First-principles data

Task: estimate the PBE result for the potassium gadolinium sulfide KGd3S5 (space group C2/m).
Answer: net magnetic moment per formula unit 0.00 μB

Q: What does r2SCAN give for the manganese zinc selenide MnZnSe2 (space group P3m1) (remark: other calculations of this phase find no net moment)?
A: The magnetic moment is 5.0 μB per formula unit.

Q: What does r2SCAN give for ScZn2Ga (space group P3)?
A: The total magnetic moment is 0.00 μB/formula unit.

Task: estimate the r2SCAN+rVV10 result for Ga2Al3Ge3Te4 (space group Pmn21).
Answer: magnetic moment 0.00 μB per formula unit

Q: What does r2SCAN+rVV10 give for RbSbS2 (space group C2/c)?
A: The magnetic moment per formula unit is 0.00 μB.

Task: estimate the PBEsol+SOC result for CsCl-type FeRh.
Answer: total spin moment 4.21 μB/formula unit

Q: What does r2SCAN give for SrBeAsH (space group P3m1)?
A: The net moment is 0.00 μB per formula unit.

Q: What does r2SCAN give for YbGa4 (space group I4/mmm)?
A: The magnetic moment per formula unit is 0.00 μB.

Q: What does r2SCAN give for the strontium ruthenium oxide Sr3Ru3O13 (space group P-1) (remark: the magnetic order is undecided)?
A: The net magnetic moment is 1.50 μB per formula unit.

Q: What does r2SCAN give for the tantalum tungsten molybdenum nitride Ta3W12MoN24 (space group Cm)?
A: The magnetic moment per formula unit is 0.00 μB.

Task: estimate the N12 result for the iron ruthenium gold oxide FeRuAu2O8 (space group I-4) (remark: another spin order may be lower).
Answer: total spin moment 1.21 μB per formula unit

Q: What does optB86b-vdW+U+SOC give for CaCu3Si2Ge2O12 (space group C2/m) (remark: another spin order may be lower)?
A: The total spin moment per formula unit is 2.99 μB.

Q: What does r2SCAN+U give for Cs2AgCu2BeF10 (space group Cm) (remark: the magnetic order is undecided)?
A: The magnetic moment per formula unit is 1.00 μB.

Q: What does WC give for intermetallic RhNi (space group R-3m) (remark: another spin order may be lower)?
A: The magnetic moment is 1.11 μB/formula unit.

Q: What does MS2 give for Ti2CoCu (space group P4/nmm) (remark: another spin order may be lower)?
A: The total spin moment is 1.34 μB per formula unit.

Q: What does r2SCAN+U+rVV10 give for the iron indium bromide Fe2InBr8 (space group Cm)?
A: The magnetic moment per formula unit is 0.00 μB.

Q: What does r2SCAN give for SrZrO3 (space group P4mm)?
A: The net magnetic moment is 0.00 μB per formula unit.

Q: What does r2SCAN give for intermetallic MgCd (space group Pm-3m)?
A: The net magnetic moment per formula unit is 0.00 μB.

Q: What does r2SCAN give for the zirconium niobium oxide Zr3NbO (space group Pm-3m)?
A: The net moment is 0.00 μB/formula unit.

Q: What does HSE06 give for the magnesium cadmium arsenide Mg2CdAs2 (space group P3m1)?
A: The total magnetic moment per formula unit is 0.00 μB.

Q: What does r2SCAN give for the potassium silver hydride KAgH2 (space group I4/mcm)?
A: The total magnetic moment is 0.00 μB per formula unit.

Q: What does LDA+U+SOC give for AuCu3-type TmIn3 (remark: other calculations of this phase find no net moment)?
A: The magnetic moment is 0.79 μB/formula unit.

Task: estimate the PBEsol result for Mn2SbCl (space group P3m1) (remark: doubtful: the cell's symmetry or starting geometry may have kept it from a lower structure; another spin order may be lower).
Answer: magnetic moment per formula unit 9.49 μB

Q: What does PBEsol give for the hafnium vanadium oxide HfVO4 (space group P-421m) (remark: another spin order may be lower)?
A: The total spin moment is 1.00 μB per formula unit.

Task: estimate the r2SCAN result for the lead zinc telluride PbZn4Te5 (space group P3m1).
Answer: net moment per formula unit 0.00 μB

Q: What does r2SCAN give for ZnPbP14 (space group Pnma)?
A: The magnetic moment per formula unit is 0.00 μB.

Task: estimate the HSE06 result for Ca16N8SF7 (space group P-1) (remark: the magnetic order is undecided).
Answer: net magnetic moment 1.00 μB/formula unit

Q: What does r2SCAN+rVV10 give for the lithium niobium oxide LiNbO2 (space group P63/mmc)?
A: The total spin moment is 0.00 μB per formula unit.

Q: What does r2SCAN+U give for the calcium copper tungsten oxide Ca2CuWO6 (space group P-1)?
A: The magnetic moment is 0.00 μB/formula unit.

Task: estimate the HSE06 result for the magnesium molybdenum oxide MgMo2O4 (space group Fd-3m).
Answer: total magnetic moment 0.00 μB/formula unit

Task: estimate the HSE06 result for the indium aluminum chloride InAlCl4 (space group Pnna).
Answer: magnetic moment per formula unit 0.00 μB

Q: What does r2SCAN give for RbTa3Mo6Si18N36 (space group P-6m2)?
A: The total spin moment is 0.00 μB per formula unit.